First-principles data

* fluorite ceria: r²SCAN unit cell volume (12 atoms) 160.6 Å³
* SrLaInO4 [I4mm]: GGA-PBEsol unit cell volume 211.8 Å³, number of atoms in the cell 14, volume per atom 15.13 Å³
* Sr2ZnReO6 [I4/m]: r²SCAN unit cell volume 248.0 Å³, number of formula units Z 2, volume per atom 12.40 Å³
* BeZn5S4Te2 [P3m1]: PET-MAD-S 1.6 (machine-learned potential) unit cell volume 257.9 Å³, number of formula units Z 1
* EuGeSbO6 [P312]: r²SCAN unit cell volume 113.0 Å³, number of formula units Z 1, volume per atom 12.56 Å³
* Rb2LiIrCl6 [I4/m]: GGA-PBEsol unit cell volume (Z = 2) 472.1 Å³
* PtPdZn2 [Pmmm]: PET-OMAD-S (machine-learned potential) unit cell volume (4 atoms) 55.32 Å³, volume per atom 13.83 Å³
* PbGe2SiO8 [P3m1]: GGA-PBEsol unit cell volume (Z = 1) 269.3 Å³
* rock-salt zirconium carbide [Fm-3m]: r²SCAN unit cell volume (8 atoms) 104.7 Å³
* TiVSi4 [Pm]: r2SCAN+D3(BJ) unit cell volume (6 atoms) 79.13 Å³
* Hf2TaN3 [C2/m]: HSE06 unit cell volume 134.3 Å³, number of formula units Z 2, volume per atom 11.19 Å³
* Rb2KSnBr5 [Cmc2_1]: r2SCAN+rVV10 unit cell volume (Z = 4) 1260 Å³